{"formula": "RuAl on 3C-SiC(110)", "xc": "r2SCAN", "specific interface energy γ_i [J m-2]": 1.82}
{"formula": "In5 Sn1 Sr6", "sg": "No. 65", "xc": "r2SCAN", "PDOS(E_F) of strontium 4d orbitals per eV per atom of Sr": 0.37, "PDOS(E_F) of indium 5s orbitals per eV per atom of In": 0.054, "PDOS(E_F) of indium 5p orbitals per eV per atom of In": 0.61, "PDOS(E_F) of tin 5s orbitals per eV per atom of Sn": 0.032, "PDOS(E_F) of tin 5p orbitals per eV per atom of Sn": 0.66}
{"formula": "In1 S1 Te1", "sg": "No. 14", "xc": "HSE06 + SOC", "thermopower S at room temperature (undoped, direction of third-highest electrical conductivity) [μV/K]": -798, "thermopower S at 600 K (undoped, direction of third-highest electrical conductivity) [μV/K]": -474, "thermopower S at 900 K (undoped, direction of third-highest electrical conductivity) [μV/K]": -363}
{"formula": "Cu(100) on a Zr3GeO8(001) substrate", "xc": "r2SCAN+rVV10 with HSE06 band edges", "remark": "this method failed a lab check: a barrier's change between two metals on one substrate", "electron injection barrier [eV]": 1.32, "hole injection barrier [eV]": 4.40}
{"formula": "As1 Ba1 Pt2", "sg": "No. 122", "case": "-3% uniaxial deformation along [110], cell otherwise fixed", "xc": "HISS", "computed bandgap [eV]": 0.00}
{"formula": "NaInW2O8", "sg": "P2/c", "xc": "HSE06, of the electrons alone, at long wavelengths", "refractive index anisotropy (Δn)": 0.209, "optical index n": 1.937}
{"formula": "In1 O5 V2", "sg": "No. 63", "xc": "r2SCAN+U", "Drude plasma energy ħΩ_p [eV]": 1.56, "r.m.s. Fermi speed [×10⁵ m/s]": 2.41, "λ × ρ_0 [×10⁻¹⁶ Ω m²]": 50.8, "minimum plasma frequency [eV]": 0.29, "ħω_p (max) [eV]": 2.66, "best-axis ρλ [×10⁻¹⁶ Ω m²]": 17.4}
{"formula": "Pd2 Sc3 Y1", "sg": "No. 26", "xc": "r2SCAN", "unscreened Drude plasma energy [eV]": 2.02, "minimum unscreened plasma energy over polarizations [eV]": 1.56, "lowest bulk plasmon energy [eV]": 12.30, "plasmonic figure of merit −ε′/ε″ at 633 nm": 0.20, "percentage of solar radiation absorbed by an opaque slab [%]": 47, "T_lum (film thickness 10 nm) [%]": 34}
{"formula": "Mn9 Te8", "sg": "No. 1", "xc": "r2SCAN+rVV10", "effective hole mass along a direction tilted 2° from the c axis [m_e]": 0.17, "hole mass 18° off [1−10] [m_e]": 2.8, "hole effective mass m_h* at 25° from the (100) normal [m_e]": 4.2}
{"formula": "La2SF4", "sg": "R-3m", "xc": "r2SCAN", "computed minimum direct band gap [eV]": 3.90}
{"formula": "Co1 Si1 Y1", "sg": "No. 129", "xc": "r2SCAN", "maximum sphere-projected spin moment [μ_B]": 0.93}
{"formula": "BL TiCl3 (SG #151)", "xc": "r2SCAN+rVV10", "work of adhesion [J m-2]": 0.186, "shear stiffness per unit area [GPa/nm]": 9.57, "z_min(upper-layer nuclei) − z_max(lower-layer nuclei) [Å]": 3.07}